Task: estimate the DFT-r2SCAN result for FePt2 in I4/mmm.
Answer: interband part of Im ε(ω) at a photon energy of 0.5 eV 36, interband part of Im ε(ω) at a photon energy of 0.75 eV 36, interband part of Im ε(ω) at a photon energy of 1 eV 37, interband part of Im ε(ω) at a photon energy of 1.25 eV 35, interband part of Im ε(ω) at a photon energy of 1.5 eV 36 and interband part of Im ε(ω) at a photon energy of 2 eV 27

Task: estimate the DFT-r2SCAN result for Au5In2Ge in P1.
Answer: interband part of Im ε(ω) at a photon energy of 0.5 eV 165, interband part of Im ε(ω) at a photon energy of 0.75 eV 104, interband part of Im ε(ω) at a photon energy of 1 eV 67, interband part of Im ε(ω) at a photon energy of 1.25 eV 52, interband part of Im ε(ω) at a photon energy of 1.5 eV 37 and interband part of Im ε(ω) at a photon energy of 2 eV 19

Task: estimate the DFT-r2SCAN result for Yb3InC in Pm-3m.
Answer: interband part of Im ε(ω) at a photon energy of 0.5 eV 76, interband part of Im ε(ω) at a photon energy of 0.75 eV 31, interband part of Im ε(ω) at a photon energy of 1 eV 12, interband part of Im ε(ω) at a photon energy of 1.25 eV 7.8, interband part of Im ε(ω) at a photon energy of 1.5 eV 7.4 and interband part of Im ε(ω) at a photon energy of 2 eV 11

Q: What does r2SCAN+rVV10 give for La6As3SeS2 in C2/m?
A: The interband part of Im ε(ω) at a photon energy of 3 eV is 5.3 and the interband part of Im ε(ω) at a photon energy of 5 eV is 7.2.

Q: What does DFT-r2SCAN give for MgNi5B2 in Immm?
A: The interband part of Im ε(ω) at a photon energy of 0.5 eV is 62, the interband part of Im ε(ω) at a photon energy of 0.75 eV is 40, the interband part of Im ε(ω) at a photon energy of 1 eV is 44, the interband part of Im ε(ω) at a photon energy of 1.25 eV is 36, the interband part of Im ε(ω) at a photon energy of 1.5 eV is 32 and the interband part of Im ε(ω) at a photon energy of 2 eV is 18.

Q: What does DFT-r2SCAN give for YMnAl in Imma?
A: The interband part of Im ε(ω) at a photon energy of 0.5 eV is 50, the interband part of Im ε(ω) at a photon energy of 0.75 eV is 35, the interband part of Im ε(ω) at a photon energy of 1 eV is 31, the interband part of Im ε(ω) at a photon energy of 1.25 eV is 26, the interband part of Im ε(ω) at a photon energy of 1.5 eV is 24 and the interband part of Im ε(ω) at a photon energy of 2 eV is 16.

Q: What does DFT-r2SCAN give for Sc4TaRu5 in P4/mmm?
A: The interband part of Im ε(ω) at a photon energy of 3 eV is 16 and the interband part of Im ε(ω) at a photon energy of 5 eV is 14.

Task: estimate the DFT-r2SCAN result for TaAl3 in I4/mmm.
Answer: interband part of Im ε(ω) at a photon energy of 0.5 eV 47, interband part of Im ε(ω) at a photon energy of 0.75 eV 38, interband part of Im ε(ω) at a photon energy of 1 eV 37, interband part of Im ε(ω) at a photon energy of 1.25 eV 35, interband part of Im ε(ω) at a photon energy of 1.5 eV 28 and interband part of Im ε(ω) at a photon energy of 2 eV 22

Task: estimate the DFT-r2SCAN result for Co5Ni4 in I4/mmm.
Answer: interband part of Im ε(ω) at a photon energy of 0.5 eV 95, interband part of Im ε(ω) at a photon energy of 0.75 eV 53, interband part of Im ε(ω) at a photon energy of 1 eV 34, interband part of Im ε(ω) at a photon energy of 1.25 eV 27, interband part of Im ε(ω) at a photon energy of 1.5 eV 26 and interband part of Im ε(ω) at a photon energy of 2 eV 19

Task: estimate the DFT-r2SCAN result for CaLa2MgIr in P4/mmm.
Answer: interband part of Im ε(ω) at a photon energy of 3 eV 8.0 and interband part of Im ε(ω) at a photon energy of 5 eV 4.5

Task: estimate the DFT-r2SCAN result for Pd4PtBi in C2/m.
Answer: interband part of Im ε(ω) at a photon energy of 3 eV 11 and interband part of Im ε(ω) at a photon energy of 5 eV 6.2

Task: estimate the DFT-r2SCAN result for Sc3RuGaAl2Ge2 in Amm2.
Answer: interband part of Im ε(ω) at a photon energy of 0.5 eV 16, interband part of Im ε(ω) at a photon energy of 0.75 eV 20, interband part of Im ε(ω) at a photon energy of 1 eV 25, interband part of Im ε(ω) at a photon energy of 1.25 eV 20, interband part of Im ε(ω) at a photon energy of 1.5 eV 18 and interband part of Im ε(ω) at a photon energy of 2 eV 20